First-principles data

Si2GeSn [P3m1] / PET-MAD-S 1.6 (machine-learned potential) / volume of the conventional unit cell 97.20 Å³ / number of atoms in the cell 4